Simulation summary

Calculations on Cu3ScIn2O6 (C2/m) with MACE-MPA-0 (machine-learned potential) yield a unit cell volume of 336.8 Å³ and a number of formula units Z of 2.

With r²SCAN, we obtain for CrCl3 (Pm-3m, #221) a unit cell volume (Z = 1) of 81.03 Å³.

With r²SCAN, we obtain for Nb5TaSe24I2 (Cccm, #66) a cell volume of 3648 Å³, a number of atoms in the cell of 128 and a volume per atom of 28.50 Å³.

With GGA-PBE, we obtain for Cu2ICl (P-4m2) a volume of the conventional unit cell (4 atoms) of 96.51 Å³.